{"formula": "CuNbO3F", "sg": "P-1", "case": "(001) surface, ending in O over O and Cu", "xc": "DFT (r2SCAN)", "moment within spheres of topmost atoms (Cu) [μB]": 0.66}
{"formula": "V5Se4", "sg": "#12", "case": "(100) facet, top layer Se, then V", "xc": "DFT (r2SCAN)", "moment within spheres of topmost atoms (V) [μB]": 2.25}
{"formula": "NiRhF6", "sg": "R-3", "case": "(01-12) surface, ending in half a plane of F over 2 F and NiRh", "xc": "DFT (r2SCAN)", "moment within spheres of topmost atoms (Rh) [μB]": 0.55, "moment within spheres of topmost atoms (Ni) [μB]": 1.69}
{"formula": "V3SrO8", "sg": "#12", "case": "(001) facet, top layer half a plane of Sr, then O", "xc": "r2SCAN+U", "moment within spheres of topmost atoms (V) [μB]": 0.03}
{"formula": "FeMnGe", "sg": "#164", "case": "(10-10) facet, top layer FeGe, then 2 Mn", "xc": "DFT (r2SCAN)", "moment within spheres of topmost atoms (Fe) [μB]": 2.77}
{"formula": "C16H20Cl2FeMnN6O2", "sg": "#2", "case": "(01-2) facet, top layer HN, then half a plane of H, CH and C3H", "xc": "r2SCAN+rVV10", "moment within spheres of topmost atoms (Mn) [μB]": 4.16}
{"formula": "RbMnCl3·2H2O", "sg": "#2", "case": "(011) facet, top layer Rb, then Cl", "xc": "r2SCAN+U", "moment within spheres of topmost atoms (Mn) [μB]": 4.20}
{"formula": "C15 Zn2Hf", "case": "(110) facet, top layer half a plane of Zn, then HfZn", "xc": "DFT (r2SCAN)", "moment within spheres of topmost atoms (Hf) [μB]": 0.50}
{"formula": "C2H7GdO8S", "sg": "P-1", "case": "(01-1) surface, ending in O over H", "xc": "r2SCAN+rVV10", "moment within spheres of topmost atoms (Gd) [μB]": 6.85}
{"formula": "B2 FeCo", "sg": "Pm-3m", "case": "(110) surface, ending in FeCo over FeCo", "xc": "DFT (r2SCAN)", "moment within spheres of topmost atoms (Fe) [μB]": 3.14, "moment within spheres of topmost atoms (Co) [μB]": 1.94}
{"formula": "AlCr3", "sg": "#223", "case": "(110) facet, top layer half a plane of Al, then 2 Cr", "xc": "DFT (r2SCAN)", "moment within spheres of topmost atoms (Cr) [μB]": 3.45}
{"formula": "UNd2S5", "sg": "#62", "case": "(001) facet, top layer S, then 3 S", "xc": "DFT (r2SCAN)", "remark": "4f moments left out", "moment within spheres of topmost atoms (U) [μB]": 1.81}
{"formula": "InCo2U2", "sg": "#127", "case": "(100) facet, top layer U, then Co", "xc": "DFT (r2SCAN)", "moment within spheres of topmost atoms (U) [μB]": 2.44, "moment within spheres of topmost atoms (Co) [μB]": 0.81}
{"formula": "Rh2CeP2", "sg": "#129", "case": "(112) facet, top layer Rh, then P", "xc": "DFT (r2SCAN)", "moment within spheres of topmost atoms (Ce) [μB]": 0.92}
{"formula": "Sn2V", "sg": "#70", "case": "(010) facet, top layer Sn, then V2Sn2", "xc": "DFT (r2SCAN)", "moment within spheres of topmost atoms (V) [μB]": 2.07}
{"formula": "TiKCs2F6", "sg": "#71", "case": "(011) facet, top layer half a plane of K, then Cs", "xc": "r2SCAN+U", "remark": "The ionisation energy lies outside the usual range, so it may be wrong", "moment within spheres of topmost atoms (Ti) [μB]": 0.70}